Computed values

With DFT-PBEsol, we obtain for Zn3Cu2Y in P6/mmm a density of states within about 0.2 eV of the Fermi level of 0.466 states/eV per atom, a shear modulus (Hill average) of 54.34 GPa, a Young's modulus (Hill average) of 139.6 GPa, an elastic constant C11 of 171.8 GPa, an elastic constant C12 of 68.68 GPa and an elastic constant C13 of 72.39 GPa.

With r2SCAN+rVV10, we obtain for orthorhombic SrSi6N8 (100) with a tetragonal TiAl3 (101) overlayer, fit 2 (remark: this method failed a lab check: work of separation) a work of separation of 3.00 J/m².